First-principles data

1. Ta2GaSb3 (P-4m2): r²SCAN resistivity times mean free path along worst axis 66.8 ×10⁻¹⁶ Ω m²
2. Y₀.₃₉Ta₀.₃₆Ti₀.₂₅O₁.₉₈₅ glass: r2SCAN+rVV10 (remark: a learned potential made the glass) Cahill-Pohl minimum thermal conductivity at 300 K 0.91 W/(m K), Cahill-Pohl minimum thermal conductivity at high temperature 1.0 W/(m K), longitudinal speed of sound 4.92 km/s, transverse speed of sound 2.53 km/s